Simulation summary

| formula | symmetry | functional | result | expt. |
|---|---|---|---|---|
| Cu6Sn5 | C2/c | r2SCAN | energy above the ground-state hull 19 meV per atom; cohesive energy (E_coh) 3.59 eV per atom; DOS at E_F 0.30 per eV per atom; unrenormalized Sommerfeld coefficient γ_0 7.9 mJ/(mol K²); volumetric mass density 8.33 g cm⁻³; DFT+SOC formation energy 0.022 eV per atom | formation enthalpy -77.4 kJ/mol (η', 298 K); Cu6Sn5 (η, P63/mmc): density 8.28 g/cm³ (298 K) |
| Ba3InGaSi2 | Imm2, orthorhombic | r2SCAN | energy above the ground-state hull 38 meV per atom; cohesive energy (E_coh) 3.49 eV per atom; DOS at E_F 0.38 per eV per atom; unrenormalized Sommerfeld coefficient γ_0 6.30 mJ/(mol K²); volumetric mass density 4.79 g cm⁻³ | - |
| FeNiSb4 | P2/m, monoclinic | r2SCAN | energy above the ground-state hull 41 meV per atom; cohesive energy (E_coh) 3.31 eV per atom; DOS at E_F 0.24 per eV per atom; unrenormalized Sommerfeld coefficient γ_0 3.30 mJ/(mol K²); volumetric mass density 8.00 g cm⁻³; DFT+SOC formation energy -0.056 eV per atom | Fe0.5Ni0.5Sb2 (alloy, loellingite, Pnnm): density 8.12 g/cm³ |
| SrCu2Au10 | Fmmm, orthorhombic | r2SCAN | energy above the ground-state hull 14 meV per atom; cohesive energy (E_coh) 3.60 eV per atom; DOS at E_F 0.24 per eV per atom; unrenormalized Sommerfeld coefficient γ_0 7.3 mJ/(mol K²); volumetric mass density 15.27 g cm⁻³; DFT+SOC formation energy -0.229 eV per atom | - |